Calculated properties

1. bcc Cr: HSE06+D3 (remark: in its own antiferromagnetic order) magnetic moment 0.00 μB/atom
2. In0.9375Al0.0625P/In0.5625Ga0.4375As0.625P0.375 on InP(001): HSE06 + spin-orbit coupling conduction band step from In₀.₉₃₇₅Al₀.₀₆₂₅P to In₀.₅₆₂₅Ga₀.₄₃₇₅As₀.₆₂₅P₀.₃₇₅ -0.229 eV, valence band step from In₀.₅₆₂₅Ga₀.₄₃₇₅As₀.₆₂₅P₀.₃₇₅ to In₀.₉₃₇₅Al₀.₀₆₂₅P -0.356 eV, theoretical band gap Eg of In₀.₉₃₇₅Al₀.₀₆₂₅P 1.483 eV, theoretical band gap Eg of In₀.₅₆₂₅Ga₀.₄₃₇₅As₀.₆₂₅P₀.₃₇₅ 0.899 eV
3. BaCu₂Al₃ [Cmcm]: r2SCAN theoretical electronic band gap 0.00 eV
4. TiW₈ [I4/mmm]: r2SCAN stiffness coefficient c11 505 GPa, stiffness coefficient c12 189 GPa, stiffness coefficient c13 184 GPa, stiffness coefficient c33 519 GPa, stiffness coefficient c44 134 GPa, stiffness coefficient c66 134 GPa
5. Ba₂Rh₃InSn₄ [P-4m2]: r2SCAN reflectivity (450 nm) 40 %, reflectivity (550 nm) 52 %, reflectivity (633 nm) 58 %, reflectivity (650 nm) 57 %
6. BaFBr [P-6m2]: r2SCAN lowest zone-center optical phonon frequency (negative if imaginary) 86.19 cm⁻¹, directionally averaged lattice thermal conductivity κL at 300 K 2.578 W/mK, 300 K lattice thermal conductivity (LTC) transverse to the c axis 2.928 W/mK, c-axis phonon thermal conductivity κph at T = 300 K 1.876 W/mK, directionally averaged lattice thermal conductivity at 300 K without isotope scattering 2.593 W/mK
7. BaTiNb2O8 [P-3m1], +3% uniaxial strain along [11-20], other dimensions held: rev-vdW-DF2 theoretical electronic band gap 2.81 eV
8. PoO(OH)₂ [P2₁2₁2₁]: r2SCAN+rVV10 Vzz(Po) -53.1 ×10²¹ V/m², (Vxx − Vyy)/Vzz at the Po site 0.21